| Compound | Symmetry | Method | Remark | Energy difference ΔE with respect to the I-42m ordered configuration [meV atom⁻¹] |
|---|---|---|---|---|
| tetragonal LaBiAl2O6 | P42/mcm, #132 | revTPSS | doubtful: it includes the strain energy of another functional's geometry | 2.721 |